{"compound": "HfOSe", "space_group": "P213", "method": "G0W0 from r²SCAN (with r²SCAN's spin-orbit coupling added)", "calculated difference between the direct and fundamental band gaps (G0W0+SOC) [eV]": 0.75}